Calculated properties

Calculations on BiTe (F-43m) with WC (remark: doubtful: it includes the strain energy of another functional's geometry) yield a relative energy (rocksalt phase = 0) of 337.1 meV per atom.